{"compound": "Nb5B2S2", "space_group": "Cmce", "method": "DFT-r2SCAN", "distance between nearest boron atoms [Å]": 1.91, "NN Nb–B separation [Å]": 2.40, "NN Nb–S separation [Å]": 2.55}
{"compound": "Rb3Mg2Br7", "space_group": "Cmmm", "method": "r2SCAN+rVV10", "NN Mg–Br separation [Å]": 2.60, "NN Rb–Br separation [Å]": 3.52}
{"compound": "indium sesquiselenide", "space_group": "Imm2", "method": "r2SCAN + SOC", "remark": "The undoped crystal's own electrons and holes change the coefficient by 10 μV/K or more up to 10¹⁸ per cm³ at 600 K and up to 10¹⁹ at 900 K, and the second set's often at heavier doping and lower temperature too. Those values, of which some even have their sign reversed, hang on the gap, and on giving electrons and holes the same relaxation time. r2SCAN usually makes a gap too narrow. HSE06 gives these bands a gap of 1.14 eV", "intrinsic Seebeck coefficient at 600 K [μV K⁻¹]": -384, "intrinsic Seebeck coefficient at 900 K [μV K⁻¹]": -261}
{"compound": "RbMgVI6", "space_group": "C2", "method": "r2SCAN+U+rVV10 shifted to the HSE06 gap", "calculated E_onset − Eg [eV]": 0.10, "direct absorption onset at α = 10 μm⁻¹ [eV]": 3.29, "α_dir(589 nm) [per μm]": 5.2, "theoretical maximum power conversion efficiency of a 0.5 μm thick solar cell from direct absorption [%]": 21.4}
{"compound": "NbVO4", "space_group": "C2/m", "method": "r2SCAN+U", "mean-field transition temperature TMF [K]": 39, "Curie–Weiss temperature [K]": -26}
{"compound": "iron monoaluminide", "space_group": "Pm-3m", "method": "WC+SOC", "net magnetization [μB per atom]": 0.3}
{"compound": "NaZn(CO3)(OH)", "space_group": "Pc", "system": "positive charge carriers (holes)", "method": "HSE06 + SOC", "peak τ-scaled power factor σS²/τ at 300 K [×10¹⁰ W/(m K² s)]": 18, "peak τ-scaled power factor σS²/τ at 900 K [×10¹⁰ W/(m K² s)]": 35}
{"compound": "face-centered cubic argon", "system": "at 1.5 GPa", "method": "HSE06+D3", "volume per atom [Å3/atom]": 32}
{"compound": "scheelite calcium wolframate", "system": "native tungsten interstitial (W_i), in the growth that favours it most", "method": "r2SCAN with HSE06 band edges", "remark": "further charges may be stable", "formation energy (EF = Eg/2) [eV]": 2.66}
{"compound": "Cu2AuSn4", "space_group": "R-3m", "method": "DFT-r2SCAN", "calculated bandgap energy [eV]": 0.0}
{"compound": "InGaSe3", "space_group": "Cmc2_1", "method": "r2SCAN+rVV10", "E_above_hull [meV/atom]": 0.0, "cohesive energy Ec [eV per atom]": 3.45, "density [g/cm3]": 5.46}
{"compound": "Li8TaNb7O24", "space_group": "R3", "method": "DFT-r2SCAN", "average Bader volume of Li [Å³]": 3.0, "average Bader volume of Ta [Å³]": 9.1, "average Bader volume of Nb [Å³]": 9.1, "average Bader volume of O [Å³]": 13.6}